Computed values

Zr2NiPd3Al2 (P3m1) | r²SCAN | avg. Bader vol. (Zr) 14.0 Å3 | avg. Bader vol. (Ni) 18.1 Å3 | avg. Bader vol. (Pd) 22.8 Å3 | avg. Bader vol. (Al) 8.6 Å3
CoIrGaAl (P4mm) | r²SCAN | avg. Bader vol. (Co) 14.4 Å3 | avg. Bader vol. (Ir) 20.6 Å3 | avg. Bader vol. (Ga) 10.8 Å3 | avg. Bader vol. (Al) 4.6 Å3
LaAlF6 (No. 225) | r²SCAN | avg. Bader vol. (La) 19.7 Å3 | avg. Bader vol. (Al) 3.0 Å3 | avg. Bader vol. (F) 16.7 Å3
ordered CsSr0.5Ca0.5As (No. 115) | r²SCAN+rVV10 | avg. Bader vol. (Cs) 43.1 Å3 | avg. Bader vol. (Sr) 21.2 Å3 | avg. Bader vol. (Ca) 16.7 Å3 | avg. Bader vol. (As) 52.9 Å3
RuCd2H6 (Fm-3m) | r²SCAN | avg. Bader vol. (Ru) 14.6 Å3 | avg. Bader vol. (Cd) 15.6 Å3 | avg. Bader vol. (H) 5.9 Å3
Mn4CoIrSi2 (No. 115) | r²SCAN | avg. Bader vol. (Mn) 10.3 Å3 | avg. Bader vol. (Co) 11.6 Å3 | avg. Bader vol. (Ir) 18.9 Å3 | avg. Bader vol. (Si) 12.2 Å3
YZnNpO6 (P-31c) | r²SCAN | avg. Bader vol. (Y) 12.9 Å3 | avg. Bader vol. (Zn) 8.7 Å3 | avg. Bader vol. (Np) 13.0 Å3 | avg. Bader vol. (O) 14.2 Å3
LiAlGe (F-43m) | r²SCAN | avg. Bader vol. (Li) 3.5 Å3 | avg. Bader vol. (Al) 10.4 Å3 | avg. Bader vol. (Ge) 39.3 Å3
Zr2NiSi (Amm2) | r²SCAN | avg. Bader vol. (Zr) 15.2 Å3 | avg. Bader vol. (Ni) 18.6 Å3 | avg. Bader vol. (Si) 20.8 Å3
antiperovskite Ho3InN | r²SCAN | avg. Bader vol. (Ho) 17.9 Å3 | avg. Bader vol. (In) 39.5 Å3 | avg. Bader vol. (N) 14.5 Å3
MgPdPtIn (No. 216) | r²SCAN | avg. Bader vol. (Mg) 5.4 Å3 | avg. Bader vol. (Pd) 20.3 Å3 | avg. Bader vol. (Pt) 24.9 Å3 | avg. Bader vol. (In) 15.8 Å3
Mg5RuZn6 (No. 65) | r²SCAN | avg. Bader vol. (Mg) 6.1 Å3 | avg. Bader vol. (Ru) 21.6 Å3 | avg. Bader vol. (Zn) 23.6 Å3
RhSe (Cmcm) | r²SCAN+rVV10 | avg. Bader vol. (Rh) 17.4 Å3 | avg. Bader vol. (Se) 25.0 Å3
ScNi2Si2 (No. 129) | r²SCAN | avg. Bader vol. (Sc) 10.8 Å3 | avg. Bader vol. (Ni) 14.7 Å3 | avg. Bader vol. (Si) 13.9 Å3
ordered Cs0.5Rb0.5VCl4 (No. 148) | r²SCAN+U+rVV10 | avg. Bader vol. (Cs) 38.1 Å3 | avg. Bader vol. (Rb) 29.9 Å3 | avg. Bader vol. (V) 11.0 Å3 | avg. Bader vol. (Cl) 35.9 Å3
NiPdPtCu (No. 119) | r²SCAN | avg. Bader vol. (Ni) 10.4 Å3 | avg. Bader vol. (Pd) 14.7 Å3 | avg. Bader vol. (Pt) 17.4 Å3 | avg. Bader vol. (Cu) 10.3 Å3